1. Y3Sc(OH)12 (Pm): vdW-DF3-opt2 formation energy from the elements -2.04 eV per atom